DFT results

## C₅H₄CuN₂O₄ (No. 14)
r2SCAN+rVV10 results
closest N–H contact distance: 1.03 Å
closest C–H contact distance: 1.08 Å
closest C–O contact distance: 1.24 Å
closest C–N contact distance: 1.33 Å
closest Cu–N contact distance: 1.94 Å

## Zr2AuAl (I4/mmm)
r2SCAN results
closest Zr–Al contact distance: 3.00 Å
closest Zr–Au contact distance: 3.00 Å

## Sc₂Ni₆Si (No. 164)
r2SCAN results
closest Ni–Si contact distance: 2.27 Å
closest Sc–Ni contact distance: 2.65 Å

## Y3Pd4Si4 (Immm)
r2SCAN results
first-neighbor distance r(Si–Si): 2.35 Å
closest Pd–Si contact distance: 2.38 Å
closest Y–Pd contact distance: 3.09 Å
closest Y–Si contact distance: 3.11 Å

## K7BaLu2B15O30 (R32)
r2SCAN results
closest B–O contact distance: 1.33 Å
closest Lu–O contact distance: 2.18 Å
closest Ba–O contact distance: 2.67 Å
closest K–O contact distance: 2.67 Å

## AgAlSnTe₄ (No. 82)
r2SCAN+rVV10 results
closest Al–Te contact distance: 2.64 Å
closest Ag–Te contact distance: 2.78 Å
closest Sn–Te contact distance: 2.78 Å

## Ta₂Be₁₇ (No. 166)
r2SCAN results
first-neighbor distance r(Be–Be): 2.10 Å
closest Ta–Be contact distance: 2.58 Å

## Y₄Hf₃O₁₂ (No. 2)
r2SCAN results
closest Hf–O contact distance: 2.05 Å
closest Y–O contact distance: 2.18 Å